{"compound": "tetragonal BiSr4SbO", "space_group": "I4mm, no. 107", "system": "300 K", "method": "r2SCAN+rVV10", "cutoff frequency for 50% of the phonon heat transport [cm⁻¹]": 39, "cutoff frequency for 90% of the phonon heat transport [cm⁻¹]": 155}
{"compound": "BiAlO3", "space_group": "R-3", "system": "at 300 K", "method": "r2SCAN+rVV10", "cutoff frequency for 50% of the phonon heat transport [cm⁻¹]": 45, "cutoff frequency for 90% of the phonon heat transport [cm⁻¹]": 266}
{"compound": "AgZnTe2", "space_group": "I-42d", "system": "at 300 K", "method": "r2SCAN+rVV10", "cutoff frequency for 50% of the phonon heat transport [cm⁻¹]": 23, "cutoff frequency for 90% of the phonon heat transport [cm⁻¹]": 74}
{"compound": "orthorhombic InTmBa2Se5", "space_group": "Cmc2_1, no. 36", "system": "300 K", "method": "r2SCAN+rVV10", "cutoff frequency for 50% of the phonon heat transport [cm⁻¹]": 35, "cutoff frequency for 90% of the phonon heat transport [cm⁻¹]": 89}
{"compound": "monoclinic CaAsP", "space_group": "Pm, no. 6", "system": "300 K", "method": "r2SCAN meta-GGA", "cutoff frequency for 50% of the phonon heat transport [cm⁻¹]": 60, "cutoff frequency for 90% of the phonon heat transport [cm⁻¹]": 142}
{"compound": "tetragonal BaSi2P2", "space_group": "P4_2mc, no. 105", "system": "300 K", "method": "r2SCAN meta-GGA", "cutoff frequency for 50% of the phonon heat transport [cm⁻¹]": 36, "cutoff frequency for 90% of the phonon heat transport [cm⁻¹]": 121}
{"compound": "Sr3GaP3", "space_group": "Cmce", "system": "at 300 K", "method": "r2SCAN+rVV10", "cutoff frequency for 50% of the phonon heat transport [cm⁻¹]": 38, "cutoff frequency for 90% of the phonon heat transport [cm⁻¹]": 77}
{"compound": "tetragonal ZnGdAsO", "space_group": "P4/nmm, no. 129", "system": "600 K", "method": "r2SCAN meta-GGA", "cutoff frequency for 50% of the phonon heat transport [cm⁻¹]": 61, "cutoff frequency for 90% of the phonon heat transport [cm⁻¹]": 385}
{"compound": "CoTi2O2(PO4)2", "space_group": "P21/c", "system": "at 600 K", "method": "r2SCAN+U", "cutoff frequency for 50% of the phonon heat transport [cm⁻¹]": 77, "cutoff frequency for 90% of the phonon heat transport [cm⁻¹]": 422}
{"compound": "hexagonal Sr3SbN", "space_group": "P6_3/mmc, no. 194", "system": "300 K", "method": "r2SCAN+rVV10", "cutoff frequency for 50% of the phonon heat transport [cm⁻¹]": 60, "cutoff frequency for 90% of the phonon heat transport [cm⁻¹]": 328}
{"compound": "monoclinic Y2CeK3Se6", "space_group": "C2/m, no. 12", "system": "300 K", "method": "r2SCAN+rVV10", "cutoff frequency for 50% of the phonon heat transport [cm⁻¹]": 62, "cutoff frequency for 90% of the phonon heat transport [cm⁻¹]": 129}
{"compound": "monoclinic PdSeO4", "space_group": "C2/c, no. 15", "system": "600 K", "method": "r2SCAN meta-GGA", "cutoff frequency for 50% of the phonon heat transport [cm⁻¹]": 47, "cutoff frequency for 90% of the phonon heat transport [cm⁻¹]": 213}
{"compound": "ilmenite NiTiO3", "space_group": "R-3", "system": "at 300 K", "method": "r2SCAN+U", "cutoff frequency for 50% of the phonon heat transport [cm⁻¹]": 80, "cutoff frequency for 90% of the phonon heat transport [cm⁻¹]": 219}
{"compound": "γ-Sn3N4", "system": "300 K", "method": "r2SCAN meta-GGA", "cutoff frequency for 50% of the phonon heat transport [cm⁻¹]": 67, "cutoff frequency for 90% of the phonon heat transport [cm⁻¹]": 161}
{"compound": "monoclinic LaSbO4", "space_group": "C2/c, no. 15", "system": "300 K", "method": "r2SCAN meta-GGA", "cutoff frequency for 50% of the phonon heat transport [cm⁻¹]": 64, "cutoff frequency for 90% of the phonon heat transport [cm⁻¹]": 184}
{"compound": "cubic Cr4GaAuS8", "space_group": "F-43m, no. 216", "system": "300 K", "method": "r2SCAN meta-GGA", "cutoff frequency for 50% of the phonon heat transport [cm⁻¹]": 46, "cutoff frequency for 90% of the phonon heat transport [cm⁻¹]": 187}